DFT results

HfTi3N4 (space group Pm-3m), (110) surface, ending in half a plane of Ti2N2 over HfTiN2 | DFT (r2SCAN) | WF 2.91 eV
Al₃Ba₅Ga₂Sn (space group No. 187), (0001) surface, terminated by a half layer of Ba, with BaSn beneath | DFT (r2SCAN) | WF 2.10 eV
Sr3Ru2O9 (space group P-1), (110) surface, ending in O over Sr2O4, O and 2 O | DFT (r2SCAN) | WF 4.91 eV
AlGaSn₂Sr₃ (space group No. 44), (011) surface, Sr-terminated, with Sn and Al beneath | DFT (r2SCAN) | WF 2.63 eV
Hf₄N₆U (space group No. 63), (001) surface | DFT (r2SCAN) | WF 2.75 eV
L12 Ni₃Pt (space group No. 221), (111) surface, Ni₃Pt-terminated, with Ni₃Pt beneath | DFT (r2SCAN) | WF 4.91 eV
MoW₇ (space group No. 166), (01-12) surface | DFT (r2SCAN) | WF 4.84 eV
Al₁₂Mo (space group No. 204), (211) surface, Al-terminated, with Al, Al and Al beneath | DFT (r2SCAN) | WF 4.29 eV
Cu₂Sn₃, slab cut parallel to the (0001) plane, about 8 Å thick, with Ag for the outermost Cu | SG4 | WF 3.73 eV
AuGaZn₂ (space group No. 123), (110) surface, 7.4 Å film | vdW-DF2 | WF 4.40 eV
RhSc₂Zn (space group No. 225), (110) surface, 4.6 Å film | DFT (r2SCAN) | WF 3.40 eV
Co₃Sn₂Zr₂ (space group No. 160), (0001) surface, Sn-terminated, with Co beneath | DFT (r2SCAN) | WF 4.68 eV
Pd₂TiZr (space group No. 123), (110) surface, 13.0 Å film | HSEsol | WF 3.90 eV
D019 Fe₃Ga (space group No. 194), (10-10) surface | DFT (r2SCAN) | WF 4.63 eV
BaO₁₆V₈ (space group No. 2), (001) surface, terminated by a half layer of O, with 2 V beneath | DFT (r2SCAN) | WF 4.83 eV
Hg₃Sr (space group No. 194), (10-10) surface, Sr-terminated, with Hg beneath | DFT (r2SCAN) | WF 2.85 eV